| compound | symmetry | theory | film extinction coefficient at 365 nm | n$_{film}$(365 nm) |
|---|---|---|---|---|
| BaLaO | P4/nmm | r2SCAN, with independent particles | 1.03 | 1.19 |
| Na$_2$CuGaO$_4$ | P2/m | r2SCAN+U with the gap of HSE06, with independent particles | 1.28 | 2.67 |